DFT results

Formula, Space group, Method, Absorptive part of the interband relative permittivity at 3 eV, Absorptive part of the interband relative permittivity at 5 eV
Zr4ZnGa, I422, r²SCAN, 12, 7.4
MgCuAu4Zn2, R-3m, r²SCAN, 7.3, 4.3